Calculated properties

Calculations on herderite (CaBe(PO$_4$)F) (300 K) with r2SCAN meta-GGA yield a lattice thermal conductivity (a) of 3.1 W/(m K), a lattice thermal conductivity (b) of 4.3 W/(m K) and a lattice thermal conductivity (c) of 4.4 W/(m K).
With r2SCAN+U, we obtain for NiWO$_4$ in No. 12 an elastic constant (C44) of 46.1 GPa, an elastic constant (C55) of 52.7 GPa, an elastic constant (C66) of 79.7 GPa, an elastic constant (C15) of -2.5 GPa, an elastic constant (C25) of 4.8 GPa and an elastic constant (C35) of -23.1 GPa.
With r2SCAN meta-GGA, we obtain for Zr$_2$Nb$_4$Al$_3$C$_3$ in No. 15 an elastic constant (C44) of 108 GPa, an elastic constant (C55) of 108 GPa, an elastic constant (C66) of 108 GPa, an elastic constant (C15) of 0.0 GPa, an elastic constant (C25) of 0.0 GPa and an elastic constant (C35) of 1.4 GPa.
With r2SCAN+U, we obtain for BaSm$_2$CoO$_5$ in No. 71 a net moment without 4f moments of 0.00 μB per formula unit.
With r2SCAN+U, we obtain for RbCeSn$_2$Cl$_8$ in No. 12 an electron effective mass of 47.00 m_e.
With r2SCAN meta-GGA, we obtain for BiRhSe in P213 a largest longitudinal e of 0.23 C/m², a largest longitudinal d of 2.1 pC/N, a largest shear d of 3.7 pC/N, a size of hydrostatic d of 0.0 pC/N, a largest longitudinal g of 6.9 mV m/N and a largest thickness coupling k2 of 0.1 %.
With r2SCAN meta-GGA, we obtain for the Ir$_2$Si/Si (111) metal-semiconductor junction, with Sc segregation an interface energy of -0.97 J/m².
With r2SCAN+DMFT at 600 K with a fixed double counting, we obtain for G-phase Hf$_6$Co$_7$Al$_{16}$ a magnetic ions' share of the states at the poorer edge of the gap by DMFT, taken as 0 if there is no gap or a wide band sets it of 0.00 %.
Calculations on NaGaTa(PO$_4$)$_3$ in No. 161 with r2SCAN meta-GGA yield a mean Bader basin volume (Na) of 9.5 Å³, a mean Bader basin volume (Ga) of 6.6 Å³, a mean Bader basin volume (Ta) of 8.9 Å³, a mean Bader basin volume (P) of 2.8 Å³ and a mean Bader basin volume (O) of 16.2 Å³.
Calculations on Y$_4$Ni$_2$Ru in No. 12 with r2SCAN meta-GGA yield an electrons per atom (filled shells, Y 4d) of 2.0, a band centre from the Fermi level (filled shells, Y 4d) of -1.98 eV, an electrons per atom (filled shells, Ni 3d) of 8.9, a band centre from the Fermi level (filled shells, Ni 3d) of -1.89 eV, an electrons per atom (filled shells, Ru 4d) of 7.6 and a band centre from the Fermi level (filled shells, Ru 4d) of -2.16 eV.
With r2SCAN+SOC, we obtain for a neutral Ga vacancy in In2GaBSb4 in Pmm2 (32-atom cell) a density of states within about 0.4 eV of the Fermi level of 0.313 states/eV per atom.
With r2SCAN meta-GGA, we obtain for the (010) surface of CdGeAsP in Cc (ending in P over Ge) an outer atoms move out from slab middle (P) of 0.30 Å.
Calculations on a rhombohedral barium hexafluorostannate (01-12)/cubic titanium cobalt antimonide (110) junction with r2SCAN+rVV10 yield a work of separation of 1.56 J/m², a shortest distance across of 1.92 Å and an interface dipole of 0.252 eV.
Calculations on Ti$_2$CSi MAX phase (ε$_{biax}$ = +1% in the (0001) plane) with mBEEF yield a volume of 12.9 Å³/atom.
With SG4, we obtain for Ga4In2PSb5 in P3m1 a lowest optical phonon at the zone centre (negative if imaginary) of 21.95 cm⁻¹.
With r2SCAN meta-GGA, we obtain for Mg3WN3 in Cmcm a states at Fermi level with spin-orbit coupling of 0.04 per eV per atom and a cohesive energy with spin-orbit coupling of 4.63 eV/atom.
With HSE06 hybrid DFT, we obtain for K$_2$BaGe$_4$B$_{14}$N$_{14}$ in No. 1 a theoretical band gap of 1.64 eV.
With LAK, we obtain for PdPtNiTe$_6$ in No. 149 a density of states within about 0.4 eV of the Fermi level of 0.434 states/eV per atom.
As measured, PbPtF6 (R-3m) has a density of 7.98 g/cm³ (BaGeF6 type, powder). Calculations on PbPtF$_6$ in No. 166 with r2SCAN meta-GGA yield an energy above hull of 9 meV/atom, a cohesive energy of 3.71 eV/atom, a density of 7.87 g/cm³ and a formation energy with spin-orbit coupling of -1.955 eV/atom.
Calculations on Ba$_4$IrO$_6$ in No. 167 with r2SCAN meta-GGA yield a density of 7.26 g/cm³, an energy above competing phases of -9 meV/atom and a cohesive energy of 5.32 eV/atom.
With Boltzmann equation in r2SCAN+rVV10, we obtain for GeS$_2$ in No. 72 a share of the lattice thermal conductivity that is tunnelling between modes at 300 K by the Boltzmann equation in r2SCAN of 1.53 %, a ratio of the best direction's lattice thermal conductivity to the worst's at 300 K by the Boltzmann equation in r2SCAN of 22.20, a lattice thermal conductivity in its worst direction at 300 K by the Boltzmann equation in r2SCAN of 0.85 W/(m K), a mean width of the phonons, as a share of their frequency, at 300 K by the Boltzmann equation in r2SCAN of 2.12 % and a mean lattice thermal conductivity in r2SCAN with dispersion forces at 300 K of 6.9 W/(m K).
Calculations on Mn(O2)2 in P2/m with r2SCAN meta-GGA yield a formation energy of -0.73 eV/atom.
Calculations on Se$_{\mathrm{i}}$[0] in Bi$_2$Sb$_2$Se$_3$Te$_3$ in No. 12 (30-atom host supercell) with B1WC yield a theoretical widest gap near the Fermi level of 0.818 eV and a theoretical gap between filled and empty levels of 0.818 eV.
With r2SCAN+U+rVV10, we obtain for K$_3$Ag$_2$NiCl$_9$ in No. 164 a largest spin moment within a sphere of 1.56 μB.